DFT (r2SCAN) predicts that a neutral V_Ca center in Ca2AgSi2 [C2/m, monoclinic] (Ca-rich chemical potentials) has an E_form of 3.0 eV.
r2SCAN+U predicts that K2CoF4 [C2/m, monoclinic] has a splitting between the top valence band and the next same-spin band of 0.00 eV.
r2SCAN+rVV10 gives C14H34B18CoOS4 [P1, triclinic] an elastic constant C45 of 1.2 GPa, an elastic constant C46 of -0.6 GPa and an elastic constant C56 of 0.3 GPa.
DFT (r2SCAN) predicts that BaCa2La [R3m, rhombohedral] has a volume magnetization μ_0M of 0.042 T and a spin polarization of the density of states at the Fermi level of 2 %.
DFT (PBEsol) gives Li8O2BrCl3 [Amm2, orthorhombic] (remark: doubtful) a harmonic average of the effective mass of holes over crystal directions of 1.715 m_e.
hybrid DFT (HSE06) gives Cu2SnO4 [C2/m, monoclinic] (keeping the Cd2SnO4 lattice) a computed band gap of 0.0 eV.
DFT (r2SCAN) predicts that CuZnSnO4 [Imma, orthorhombic] has a vib. free energy (50 K) of 64 meV per atom, a vib. free energy (100 K) of 62 meV per atom, a vib. free energy (200 K) of 53 meV per atom, a vib. free energy (298 K) of 36 meV per atom, a vib. free energy (600 K) of -51 meV per atom and a vib. free energy (1000 K) of -223 meV per atom.
HSE06 + SOC predicts that holes in GaBF4 [Pnma] (remark: The holes are so heavy that they may hop rather than move in bands, which the calculation assumes) has a maximum S²σ/τ at 300 K of 15 ×10¹⁰ W/(m K² s), a maximum S²σ/τ at 600 K of 20 ×10¹⁰ W/(m K² s) and a maximum S²σ/τ at 900 K of 23 ×10¹⁰ W/(m K² s).
DFT (r2SCAN) gives La2Ni3RhSb4 [P-4m2, tetragonal] an unscreened plasma frequency of 3.48 eV, a √⟨v_F²⟩ of 4.50 ×10⁵ m/s, a product of electrical resistivity ρ and carrier mean free path λ of 19.6 ×10⁻¹⁶ Ω m², a minimum plasma frequency of 2.72 eV, a highest plasma frequency ω_p in any direction of 3.81 eV and a product of bulk resistivity and mean free path (ρ_0λ) along the optimal axis of 16.0 ×10⁻¹⁶ Ω m².
r2SCAN with HSE06 band edges predicts that a Li_Cd center in Cd2OSe [I-42d, tetragonal] has a (1+/1-) level relative to the valence band maximum of 0.66 eV and a (1+/1-) level's depth below the conduction band minimum of 0.17 eV.
DFT (r2SCAN) gives Pt2GaSi [Pmmn, orthorhombic] an unscreened Drude plasma frequency ħω_p of 7.21 eV, a minimum unscreened ħω_p over polarizations of 5.78 eV, an energy of the lowest-lying plasmon of 18.15 eV, a localized surface plasmon resonance quality factor −ε_1/ε_2 at 633 nm of 0.59, an α_s (opaque sample) of 34 % and a T_lum (film thickness 10 nm) of 35 %.
rMS-RPBEl gives HfZr3Mo2Si4 [Amm2] (+1% biaxial strain in the (001) plane) a N(E) within ~0.2 eV of E_F of 0.359 states/eV per atom.